First-principles data

Within r2SCAN shifted to the HSE06 gap, LuAgO2 (P63/mmc) is found to have a n(0) of 2.10, an optical dielectric constant of 4.42, a refractive index at 589 nm of 2.17, a birefringence in the long-wavelength limit of 0.064, a birefringence value (Δn) at λ = 589 nm of 0.081 and an Abbe number (νd) of 22.

Within r2SCAN, beta-PbO2 (P42/mnm) (T/K = 300) is found to have a frequency below which phonons contribute 50% of κL in 100 nm grains of 83 cm⁻¹ and a frequency below which phonons contribute 90% of κL in 100 nm grains of 207 cm⁻¹.

Within r2SCAN with HSE06 band edges, a largely disordered CuTi gate on a-ZrO2, interfacial oxygen 4.5 nm⁻² (remark: a learned potential made the glass; doubtful) is found to have a Schottky barrier height for holes of 4.102 eV.

the W(110)/Mo5Si3(101) interface was studied in r2SCAN+rVV10, where its work of separation equals 5.03 J m-2, its effective work of adhesion min(W_sep, 2γ_metal) equals 5.03 J m-2, its wetting angle θ equals 73 degrees and its vertical distance across the interface equals 2.05 Å.

A (1 0 -2) slab of α-CaAlF5 (F termination above CaAlF3, from the bulk band edges) was studied in r2SCAN, where its surface electron affinity (EA) equals 0.4 eV.

Co2PtNi (P4/mmm) (-0.8% (001) biaxial strain) was studied in PBEsol, where its lattice constant a equals 3.550 Å, its c equals 3.683 Å, its density equals 13.30 g/cm^3, its mean NN distance equals 2.510 Å, its shortest Pt nearest-neighbour distance equals 2.510 Å and its longest Pt bond length in the first coordination shell equals 2.558 Å.

Within r2SCAN, SnIr3Te5 (P2/m) is found to have a plasma frequency ωp of 2.08 eV, a root mean square (RMS) electron velocity on the Fermi surface of 3.14 ×10⁵ m/s, a λ × ρ0 of 38.1 ×10⁻¹⁶ Ω m², a minimum plasma energy ħω_p of 1.67 eV, a ħω_p (max) of 2.30 eV and a product of bulk resistivity and mean free path (ρ0λ) along the optimal axis of 31.4 ×10⁻¹⁶ Ω m².

Within HSE06+BSE, AgScF4 (P4/mmm) is found to have an EB of the lowest-lying direct exciton of 1.712 eV, an optical reflectivity at a wavelength of 589 nm of 6.385 % and a refractive index at 589 nm of 1.676.